Computed values

Formula, Symmetry, System, Method, Surface ionization energy [eV]
YAsS4, P-1, "sheet, 1 layer", HSE06+D3, 7.42
Ca4AsNSe, "I4mm, tetragonal", "(100) facet, outermost layer Ca4AsNSe, subsurface Ca4AsNSe, from the bulk band edges", r2SCAN, 3.45
MgSn5Te6, "C2/m, monoclinic", "(010) facet, outermost layer Sn2Te2, subsurface MgSnTe2, from the bulk band edges", HSE06, 4.50
MgPdO3, "R3c, rhombohedral", "(10-14) facet, outermost layer O, subsurface O and Pd, from the bulk band edges", HSE06, 9.46
SrAg2Te2, "P-3m1, trigonal", "(10-11) facet, outermost layer Ag, subsurface Te, from the bulk band edges", HSE06, 4.73
cubic SrZrO3, "Pm-3m, cubic", "(100) facet, outermost layer SrO, subsurface ZrO2, from the bulk band edges", HSE06, 5.45
Sr2CN2F2, "P-3m1, trigonal", "(11-20) facet, film thickness 4.0 Å", HSE06, 5.27
Tl3PO4, "P6_3, hexagonal", "(10-10) facet, outermost layer Tl, subsurface O, from the bulk band edges", r2SCAN, 5.23